With r2SCAN, we obtain for B on Ge's site next to In on Ge's site in diamond-cubic Ge (Fd-3m) a lowest energy found relative to the nearest pair (charge -2, 4.01 Å apart) of 0.03 eV, a lowest energy found relative to the nearest pair (charge -2, 4.71 Å apart) of 0.07 eV and a lowest energy found relative to the nearest pair (charge -2, 5.68 Å apart) of 0.02 eV.
With r²SCAN+U, we obtain for Ce₂(SeO₃)₃ (Pnma, #62) a distance to the next valence band of its spin of 0.00 eV and a distance to the valence top of the other spin of 1.79 eV.
With r2SCAN, we obtain for ThCoSn (P6̄2m, #189) a resistivity times mean free path along worst axis of 79.6 ×10⁻¹⁶ Ω m².
With r²SCAN+rVV10, we obtain for a fcc Cu (100)/cubic CoAl₂O₄ (100) stack (remark: this method failed a lab check: work of separation) a work of separation of 1.61 J/m².
Calculations on KGdSe₂ (R3̄m, #166) with r²SCAN+rVV10 yield a formation energy of -2.0 eV per atom.
Calculations on alpha-Ca (spin polarisation off) with r2SCAN yield a density of 1.54 g/cm³ and a states at Fermi level of 1.245 per eV per atom. In experiments on Ca (α fcc, Fm-3m), the density is 1550 kg/m³, or 1.55 g/cm³ (298 K).
Calculations on NaV3O7 (C2) with r²SCAN+U yield a nearest neighbours (V–O) of 1.68 Å and a nearest neighbours (Na–O) of 2.27 Å.
With HSE03, we obtain for V₂Co (I4/mcm, #140) (lattice fixed to that of Ta₂Co) a computed band gap of 0.0 eV.